{"compound": "intermetallic Y₂CoAl", "space_group": "P4/mmm", "system": "Zn_{Al}, on 1 of 8 sublattice sites", "method": "r²SCAN", "N(E) within ~0.4 eV of EF [states/eV per atom]": 0.495, "spin polarization around the Fermi energy [%]": 15.42, "maximum site-projected spin moment [μ_B]": 1.582}
{"compound": "MgNa₄Ge₂Se₆", "space_group": "C2", "method": "r²SCAN", "root-mean-square displacement of Na along one axis at 298 K [angstrom]": 0.159, "root-mean-square displacement of Mg along one axis at 298 K [angstrom]": 0.127, "root-mean-square displacement of Ge along one axis at 298 K [angstrom]": 0.101, "root-mean-square displacement of Se along one axis at 298 K [angstrom]": 0.117}
{"compound": "CuAuSb2", "space_group": "Amm2", "method": "r²SCAN", "unscreened Drude plasma frequency ħω_p [eV]": 5.66, "minimum Drude plasma frequency over polarization directions [eV]": 3.10, "lowest volume plasmon energy Ep [eV]": 12.81, "LSPR quality factor −ε′/ε″ (λ = 633 nm)": 0.29, "solar absorptance at zero transmittance [%]": 37}
{"compound": "tantalum niobium vanadium nitride (TaNbVN₃)", "space_group": "P3m1", "system": "+1% biaxial strain parallel to (0001)", "method": "r²SCAN", "N(E) within ~0.2 eV of EF [states/eV per atom]": 0.092, "strain energy [meV per atom]": 4.732, "mean in-plane stress (negative in compression) [GPa]": 7.571}
{"compound": "lanthanum hafnium nitride (La₃Hf₂N₆)", "space_group": "I4/mmm", "method": "r²SCAN", "transport spin polarisation [%]": -97}
{"compound": "LaSc2S3", "space_group": "P-3m1", "method": "r²SCAN", "formation energy per atom [eV/atom]": -2.2}
{"compound": "yttrium platinum selenide (Y₄PtSe₃)", "space_group": "I4/mmm", "method": "HSE", "computed electronic band gap [eV]": 0.0}
{"compound": "intermetallic NiRh₄ZnAl₂", "space_group": "P4/mmm", "method": "r²SCAN", "real part of the dielectric function at 633 nm": -2.2, "imaginary part of the dielectric function at 633 nm": 26}
{"compound": "K2AgUCl8", "space_group": "P2/m", "method": "r2SCAN+U", "NV (300 K) [per cm³]": 3.3e+20, "splitting between the top valence band and the next same-spin band [eV]": 0.12, "energy offset to the valence-band maximum of the other spin channel [eV]": 0.01}
{"compound": "intermetallic YCu₃Zn₂", "space_group": "Cmmm", "method": "r²SCAN", "cell volume per atom [Å³/atom]": 15}
{"compound": "Al₂NiIr₂Zr₃Mg", "space_group": "Amm2", "method": "BEEF-vdW", "N(E) within ~0.2 eV of EF [states/eV per atom]": 0.677}
{"compound": "barium praseodymium ruthenium oxide (Ba₂PrRuO₆)", "space_group": "Fm3̄m", "method": "r²SCAN", "mean Ba Bader volume [Å³]": 23.8, "mean Pr Bader volume [Å³]": 16.0, "mean Ru Bader volume [Å³]": 9.6, "mean O Bader volume [Å³]": 13.9}
{"compound": "PtBa₂SiO₆", "space_group": "Fddd", "method": "r²SCAN", "D_calc [g/cm³]": 6.57, "energy relative to the most stable decomposition products [meV per atom]": 86, "cohesive energy Ec [eV/atom]": 5.55}
{"compound": "barium titanium antimonide (Ba₄TiSb₄)", "space_group": "P4₂/nmc", "system": "La_{Ba}", "method": "r2SCAN+rVV10 with HSE06 band edges", "ZPL position for hole capture by a center of charge 0 [eV]": 0.76, "Franck-Condon shift dFC for capture of a hole by a center of charge 0 [eV]": 0.19, "avg. phonon energy (h⁺ capture at q = 0) [meV]": 19, "lower bound on the HR factor for hole capture at charge 0": 10.1, "classical hole capture barrier (q = 0) [eV]": 0.43, "photoluminescence peak energy for radiative recombination of a valence-band hole with the defect in charge state 0 [eV]": 0.57}
{"compound": "HfCuCsTe₂S", "space_group": "Cmcm", "method": "r2SCAN+rVV10", "formation energy per atom [eV/atom]": -1.1}
{"compound": "Ba2Ta2O7", "space_group": "Imma", "method": "r2SCAN shifted to the HSE06 gap", "refractive index for 589 nm light polarised parallel to the a-axis": 2.08, "n (E ∥ b, λ = 589 nm)": 2.11, "n (E ∥ c, λ = 589 nm)": 2.13}
{"compound": "lanthanum molybdenum nitride (LaMoN₃)", "space_group": "Pmc2₁", "system": "uniaxial [010] strain of -1.6%", "method": "mTASK", "computed lowest direct bandgap [eV]": 1.871}
{"compound": "intermetallic CoRu", "space_group": "Pmma", "system": "V_{Ru}⁰, at the Ru-rich extreme", "method": "r²SCAN", "defect formation energy without geometry optimisation [eV]": 2.06, "change in net magnetic moment [μ_B]": 0.1}
{"compound": "HfV4In", "space_group": "F-43m", "method": "r²SCAN", "L* value": 80, "a* value": 3, "CIELAB b*": 2, "chroma (C*ab)": 4}
{"compound": "intermetallic MnPt₃Al₂", "space_group": "Imma", "method": "r2SCAN with spin–orbit coupling", "magnetocrystalline anisotropy energy per unit volume [MJ/m³]": 3.36, "magneto-crystalline anisotropy energy E_MCA [meV per magnetic atom]": 1.8}
{"compound": "intermetallic ErPdAl", "space_group": "Pnma", "method": "r²SCAN", "erbium 5d density of states at the Fermi energy per eV per erbium atom": 0.51, "palladium 4d density of states at the Fermi energy per eV per palladium atom": 0.12, "aluminum 3p density of states at the Fermi energy per eV per aluminum atom": 0.38}
{"compound": "Co₃O₇P", "space_group": "R3m", "method": "r2SCAN+U", "hole effective mass in the ab plane [m_0]": 5.5, "effective mass of holes in the c direction [m_0]": 12}
{"compound": "barium strontium silver antimonide (BaSrAg₂Sb₂)", "space_group": "P3̄m1", "method": "PET-MAD-S 1.6 (machine-learned potential)", "lowest zone-center optical phonon frequency (negative if imaginary) [1/cm]": 50.86}
{"compound": "NiZnGe₂O₆", "space_group": "P2₁/c", "method": "r2SCAN+U", "cell volume per atom [Å³/atom]": 11}